Calculated properties

When Cs2TeO4 (Pnma) is calculated with r2SCAN+rVV10, the density is 4.73 g/cm³, the energy above competing phases is -93 meV/atom and the cohesive energy is 3.79 eV/atom.
When WMoTe4 (P-6m2, #187) is calculated with r2SCAN+rVV10, the density is 8.52 g/cm³ and the cohesive energy is 4.26 eV/atom.